Simulation summary

Task: estimate the r2SCAN result for S_As–N_As in ZB GaAs.
Answer: Eb (positive if bound) for (N_As-S_As)[+] from N_As[0] + S_As[+] 0.00 eV

Task: estimate the r²SCAN+rVV10 result for orthorhombic Na₂GeBr₄ [Pbam, #55].
Answer: Vzz at the Na nucleus 0.45 ×10²¹ V/m², ηQ(Na) 0.70, size of the Na NMR quadrupolar coupling CQ 1.13 MHz, position of the highest-frequency peak in the sodium NQR spectrum 0.612 MHz, Vzz at the Ge nucleus -1.79 ×10²¹ V/m² and ηQ(Ge) 0.40